First-principles data

amorphous SiO<sub>2</sub>/predominantly crystalline HfO<sub>2</sub> with an oxide layer of 50% calcium and 50% samarium; r²SCAN with HSE06's opening (remark: a learned potential made the glass; 4f levels left out); calculated energy gap of the slab: 4.890 eV
amorphous SiO<sub>2</sub>/predominantly crystalline HfO<sub>2</sub> with an oxide layer of 75% tantalum and 25% molybdenum; r²SCAN with HSE06's opening (remark: a learned potential made the glass); calculated energy gap of the slab: 3.434 eV